Simulation summary

Cs4RbCuSb2 (space group No. 166) by revM06 (remark: doubtful: it includes the strain energy of another functional's geometry) -> energy of mixing from Cs5CuSb2 and Rb5CuSb2 in the R-3m structure 20.69 meV/atom